Simulation summary

- polar orthorhombic hafnia-type hafnium oxide (210) covered by lead(001): r2SCAN+rVV10 with HSE06 band edges electron barrier height 2.44 eV
- KBiO2 (C2/c): r²SCAN band gap pressure coefficient -84.1 meV/GPa, calculated band gap volume deformation potential 2.31 eV, calculated aV (lowest direct gap) 2.31 eV, incompressibility K 27.5 GPa
- GeSeTe (P1, #1): r2SCAN+rVV10 elastic constant C24 3.3 GPa, elastic constant C25 0.3 GPa, elastic constant C26 1.2 GPa, elastic constant C34 -3.1 GPa, elastic constant C35 2.5 GPa, elastic constant C36 -1.3 GPa
- Mn3Si4Ti2 (Cmce, #64): r²SCAN ΔEf -0.4 eV per atom
- Sr2Pt3AgGe4 (P-4m2): r²SCAN elastic constant C11 158 GPa, elastic constant C12 55.8 GPa, elastic constant C13 86.7 GPa, elastic constant C33 150 GPa, elastic constant C44 43.8 GPa, elastic constant C66 21.9 GPa
- BaIn2O14P4 (C2/c, #15), neutral barium vacancy, Ba-rich conditions: r²SCAN unrelaxed defect formation energy 12.17 eV, variation of the total magnetic moment 2 μ_B
- Br4LiRu (I-4, #82): SCAN+rVV10 (remark: doubtful: a missing or small moment may come from starting with too little spin, or none) calculated Eg 0.6 eV
- Ba3MnHf2O9 (P-3m1): r2SCAN+U energy separation to the next valence band of the same spin 0.00 eV
- Mg7RuY3 (P63/mmc, #194): r²SCAN temperature coefficient of resistivity at 300 K 0.36 % per K, 77 K resistivity 5.8 uOhm cm, electrical resistivity ρ at 300 K of a 8 nm wire oriented along the most favourable of the three axes 53 uOhm cm, current-weighted electron mean free path at 300 K 7.4 nm, Drude relaxation time at 300 K 15 fs, electronic thermal conductivity LσT at 300 K (Wiedemann–Franz) 20 W/(m K)
- C12H36AgBiI12N4 (P-1, #2): r2SCAN shifted to the HSE06 gap+SOC refractive index at 25° from [001] at a wavelength of 589 nm 2.29, index of refraction at 35° to the a-axis for a wavelength of 589 nm 2.44, refractive index at 589 nm for light polarized at 30° to b 2.57
- AlIn3P2Sb2 (P3m1, #156): HSE average volume per atom 29 Å3/atom
- MoSi2-type Al2Os: r2SCAN-L average volume per atom 14 Å3/atom
- Co3Si, (100) surface slab, t ≈ 8 Å, outermost Co atoms replaced with Rh: PBEsol+DMFT max. long-lived d moment (PM state) 0.491 μ_B, largest instantaneous d-shell moment m_inst 1.483 μ_B, quasiparticle mass enhancement factor m*/mb 1.521
- Fe14IrZn (Cmmm): r2SCAN+SOC net spin magnetization 2.28 T
- Al3Au2PdZr3 (P-62m, #189): r²SCAN plasma frequency 2.60 eV, √⟨v_F²⟩ 3.93 ×10⁵ m/s, ρ0 × λ 29.5 ×10⁻¹⁶ Ω m², lowest Drude plasma frequency 2.14 eV, largest principal value of ωp 3.34 eV, product of resistivity and electron mean free path along the most favourable axis 19.1 ×10⁻¹⁶ Ω m²
- HfIn3Pd12 (P4/mmm, #123): r²SCAN unscreened Drude plasma energy 3.74 eV, minimum principal-axis bare plasma energy ħω_p,min 2.59 eV, −ε′/ε″ (633 nm) 0.06, solar energy absorption of an opaque layer 40 %, daylight transmittance of a 10 nm film 16 %, spectral width of the indefinite-permittivity range 0.00 eV
- Ir2Te4Zn (Fd-3m, #227): HSE calculated Eg 1.0 eV
- Al3C8V12 (P63/mcm, #193): r²SCAN absorptive part ε2 of the interband dielectric function averaged from 800 to 2500 nm 34
- Hg4Se3S (Pmn21), (100) surface, ending in Hg2SeS over Hg2Se2 and, on the other side, ending in Hg2Se2 over Hg2SeS: r2SCAN+rVV10 mean surface excess energy per unit area 0.26 J/m^2, mean direction-averaged surface stress (tensile positive) 0.2 N/m
- AlAsLaP (R3m, #160): r2SCAN+D3(BJ)-ATM (remark: without LO-TO splitting) highest-frequency Γ mode without LO–TO splitting 427 cm-1
- Al6Ga2Sr (P4/mmm, #123): r²SCAN reflectivity for light of wavelength 450 nm 77 %, reflectivity for light of wavelength 550 nm 75 %, reflectivity for light of wavelength 633 nm 72 %, reflectivity for light of wavelength 650 nm 72 %
- Ge2HfO6 (C2/c, #15), wavelength: 155, thickness: 2000, diameter: 50, bias: 3, gap: HSE06, bands: semilocal: a photodiode's simulation (drift-diffusion, with HSE06's gap and AMSET on r2SCAN's bands) photodetector bandwidth 3.81 GHz, QE (λ = 155 nm) 100 %, bandwidth-efficiency product (BEP) 3.81 GHz, saturation photocurrent per unit area 246.1 A/cm²
- niobium phosphide (001)/copper niobium sulfide (100) stack: r2SCAN+rVV10 with HSE06 band edges (remark: this method failed a lab check: a barrier's change between two metals on one substrate) electron barrier height 1.10 eV, hole barrier height 1.48 eV
- La5SbTe4 (I4/mmm, #139): r2SCAN+rVV10 antimony electric field gradient (Vzz) -0.66 ×10²¹ V/m², Sb quadrupolar asymmetry parameter ηQ 0.00, magnitude of the Sb quadrupole coupling constant 8.62 MHz, max. NQR freq. (Sb) 2.59 MHz